First-principles data

[DFT (r2SCAN)] AlMoSi in Fdd2: cell volume (24 atoms) = 340.3 Å³
[DFT (PBEsol)] AlInAsSb in Pmm2: cell volume = 114.0 Å³, number of formula units Z = 1, volume per atom = 28.50 Å³
[PET-OMat-S (machine-learned potential)] Au6In3Sb2 in P21/c: cell volume V (Z = 2) = 498.3 Å³
[SG4] SnSc₂N in P6₃/mmc: unit cell volume = 132.5 Å³, number of atoms in the cell = 8